Calculated properties

With DFT (PBEsol), we obtain for BiNi₂GaO₆ in R3 a volume of the conventional unit cell (hexagonal axes) of 313.5 Å³ and a number of formula units Z of 3.